Simulation summary

Crystal  Symmetry  Functional  Electric field gradient Vzz at Ag [×10²¹ V/m²]  Asymmetry parameter of the electric field gradient at Ag  Electric field gradient Vzz at Bi [×10²¹ V/m²]  Asymmetry parameter of the electric field gradient at Bi  Unsigned quadrupole coupling constant (QCC) of Bi [MHz]  Highest Bi NQR frequency [MHz]
AgBi2F12  P-1  r2SCAN+rVV10  -21.5  0.04  13.7  0.73  140  22.2